DFT results

monoclinic HfCu2Tl2Se4 (C2/m, No. 12) was studied in DFT-LDA (remark: doubtful: it includes the strain energy of another functional's geometry), where its ΔE_f equals -0.6 eV/atom.
Within r2SCAN+rVV10, monoclinic C16H14F3N5O (P21, No. 4) is found to have an average Bader charge of C of 0.44 e, an average Bader charge of H of 0.12 e, an average Bader charge of O of -1.18 e, an average Bader charge of N of -1.10 e and an average Bader charge of F of -0.69 e.
C4H7CuNO5 (P21/c) was studied in r2SCAN+rVV10, where its energy above the convex hull equals 144 meV per atom, its cohesive energy (E_coh) equals 4.59 eV/atom and its calculated density equals 2.18 g/cm³.
Within HISS, tetragonal Ni4Ta (I4/m, No. 87) is found to have a D(E) averaged from about 0.2 eV below to about 0.2 eV above E_F of 0.551 states/eV per atom.
Within r2SCAN+U, triclinic Ti3Mn5Ca5Sr3O24 (P1, No. 1) is found to have a C24 of 1.0 GPa, a C25 of 0.2 GPa, a C26 of -2.4 GPa, a C34 of -5.2 GPa, a C35 of -3.4 GPa and a C36 of -2.1 GPa.
Within mBEEF, rhombohedral In4CdP4Se (R3m, No. 160) is found to have a calculated electronic band gap of 1.0 eV.
Within r2SCAN meta-GGA, La2Y2Sn2O (I4/mmm) is found to have a C11 of 135 GPa, a C12 of 53.7 GPa, a C13 of 40.2 GPa, a C33 of 103 GPa, a C44 of 32.0 GPa and a C66 of 67.2 GPa.
trigonal Al2Ga4O9 (P-3c1, No. 165) (T = 300 K) was studied in r2SCAN meta-GGA, where its phonon frequency below which 50% of the heat is carried equals 95 cm-1 and its phonon frequency below which 90% of the heat is carried equals 177 cm-1.
Within PET-OMat-S (machine-learned potential), trigonal WGaLaO6 (P312, No. 149) is found to have a stiffness matrix element C44 of 50.64 GPa, a Poisson's ratio (Hill) of 0.327, a polycrystalline longitudinal sound velocity of 5.550 km s⁻¹, a polycrystalline shear wave velocity of 2.813 km s⁻¹ and a Debye temperature Θ_D from the average sound velocity of 392.2 K.
A zinc interstitial (Zn_{i}) in monoclinic ordered Mg0.25Zn0.75O (Cm, No. 8) (in the growth regime where the defect forms most readily) was studied in r2SCAN with HSE06 band edges (remark: further charges may be stable), where its formation energy at the VBM for charge state +2 equals -1.86 eV and its formation energy at the VBM for charge state 0 equals 4.01 eV.
V2RhPd6 (C2/m) was studied in r2SCAN meta-GGA, where its Drude plasma energy ħΩ_p equals 2.74 eV, its rms band velocity at the Fermi level equals 2.11 ×10⁵ m/s, its ρ·λ equals 15.3 ×10⁻¹⁶ Ω m², its minimum plasma frequency equals 2.60 eV, its ω_p,max equals 2.90 eV and its product of resistivity and electron mean free path along the most favourable axis equals 14.1 ×10⁻¹⁶ Ω m².
orthorhombic VCrTe4 (Pmn21, No. 31) was studied in r2SCAN+rVV10, where its calculated density equals 6.64 g/cm³, its energy relative to competing phases equals 23 meV per atom, its cohesive energy (E_coh) equals 3.56 eV/atom and its density of states at the Fermi energy equals 0.19 per eV per atom.
Within r2SCAN+D4, tetragonal ordered Ba0.8Sr0.2O (I4/m, No. 87) ([110]–[001] shear strain: +3.38%) is found to have a lowest ω_opt(Γ) (< 0 if imaginary) of 74.93 cm-1, an average ε_∞ of 3.840 and a mean long-wavelength refractive index of 1.960.
Within PET-OMAD-S (machine-learned potential), ZnInPS (R3m) is found to have an isotropic shear modulus μ (Hill approximation) of 30.93 GPa, a polycrystalline Young's modulus (Hill) of 80.33 GPa, a stiffness matrix element C11 of 114.7 GPa, a stiffness matrix element C12 of 45.01 GPa, a stiffness matrix element C13 of 37.53 GPa and a stiffness matrix element C33 of 129.1 GPa.
rhombohedral Ca2OCl2 (R-3m, No. 166) was studied in r2SCAN+rVV10, where its G equals 16 GPa and its Young's modulus (Y) equals 41 GPa.
Within r2SCAN meta-GGA, monoclinic Fr2KC2O6 (C2/m, No. 12) is found to have a real part of the dielectric function at 633 nm of 1.5 and an imaginary part of the dielectric function at 633 nm of 1.0.
Within r2SCAN meta-GGA, Mg5Ag2Ga5 (C2/m) is found to have a λ at the reflectance dip of 670 nm and a minimum reflectance of the dip of 71 %.
Within HSE06+BSE, rhombohedral RbCN (R3m, No. 160) is found to have a ground-state direct-exciton binding energy of 2.694 eV, an optical gap (lowest bright exciton) of 4.608 eV and an index of refraction at 589 nm (excitons included) of 1.635.
rhombohedral Pu3NaRb4O8 (R-3m, No. 166) was studied in r2SCAN meta-GGA, where its magnitude of the Pu spin magnetic moment with spin-orbit coupling equals 3.70 μ_B and its net spin moment μ_S from a spin-orbit calculation equals 12.54 μB per formula unit.
rhombohedral PtRh (R-3m, No. 166) was studied in r2SCAN meta-GGA, where its G equals 111 GPa and its Young's modulus (Y) equals 295 GPa.
Within r2SCAN + spin-orbit coupling, electrons as charge carriers in orthorhombic In2BaO4 (Pnma, No. 62) is found to have a S at carrier concentration 1e+18 cm⁻³ and T = 600 K of -420 μV K⁻¹, a S at carrier concentration 1e+19 cm⁻³ and T = 600 K of -229 μV K⁻¹ and a S at carrier concentration 1e+20 cm⁻³ and T = 600 K of -84 μV K⁻¹.
monoclinic AlNbO4 (C2/m) was studied in r2SCAN meta-GGA, where its hole polaron coupling constant α equals 4.3 and its Frohlich parameter (electron) equals 3.1.
hexagonal ordered Sn0.125Si0.875 (P63mc, No. 186) was studied in r2SCAN+rVV10, where its volume per atom equals 22 Å^3/atom.
Within r2SCANh, rhombohedral IrLa6O12 (R-3, No. 148) (+0.8% [0001] uniaxial strain) is found to have a volume per atom of 16 Å^3/atom.
Within r2SCAN+rVV10, monoclinic Mg2Ba2As3 (C2/m, No. 12) is found to have a C44 of 34.2 GPa, a C55 of 33.5 GPa, a C66 of 28.4 GPa, a C15 of -5.7 GPa, a C25 of 4.2 GPa and a C35 of -1.4 GPa.
tetragonal Au3PdLa2Ge4 (P4mm, No. 99) was studied in r2SCAN meta-GGA, where its interband contribution to ε_2 at 3 eV equals 12 and its interband contribution to ε_2 at 5 eV equals 7.2.
Within DFT (PBEsol), ZnTa2O6 (R3) is found to have a G of 63 GPa and a Young's modulus (Y) of 166 GPa.
Within r2SCAN meta-GGA, tetragonal Ga2Pt2Ca (I4/mmm, No. 139) is found to have a reflectivity for light of wavelength 450 nm of 57 %, a reflectivity for light of wavelength 550 nm of 59 %, a reflectivity for light of wavelength 633 nm of 61 % and a reflectivity for light of wavelength 650 nm of 63 %.
Within B3LYP, cubic sodium oxide (Fm-3m, No. 225) is found to have a calculated minimum direct energy gap of 3.86 eV.
TlGeSbO4 (P21/m) was studied in r2SCAN+rVV10, where its energy above the convex hull equals 89 meV per atom, its cohesive energy (E_coh) equals 4.37 eV/atom, its calculated density equals 6.46 g/cm³ and its formation energy per atom including spin-orbit coupling equals -1.396 eV/atom.
Within r2SCAN meta-GGA, tetragonal Sn2CuTi (P4/nmm, No. 129) is found to have a Drude plasma energy ħΩ_p of 3.78 eV, an rms band velocity at the Fermi level of 3.88 ×10⁵ m/s, a ρ·λ of 14.3 ×10⁻¹⁶ Ω m², a minimum plasma frequency of 3.10 eV, an ω_p,max of 4.08 eV and a product of resistivity and electron mean free path along the most favourable axis of 12.7 ×10⁻¹⁶ Ω m².
Within r2SCAN meta-GGA, hexagonal CaNa6O4 (P63mc, No. 186) is found to have a ΔE_f of -1.6 eV/atom.